First-principles data

1. Co2Ti3Zn3 in P-62m: r2SCAN meta-GGA ε2 at 0.5 eV excluding the intraband (Drude) term 106, ε2 at 0.75 eV excluding the intraband (Drude) term 47, ε2 at 1 eV excluding the intraband (Drude) term 43, ε2 at 1.25 eV excluding the intraband (Drude) term 26, ε2 at 1.5 eV excluding the intraband (Drude) term 26, ε2 at 2 eV excluding the intraband (Drude) term 27